First-principles data

Formula & Space group & Method & Unit-cell volume (12 atoms) [Å³] \\
\hline
triclinic MgH4TeO6 & P1, #1 & r2SCAN+rVV10 & 99.60 \\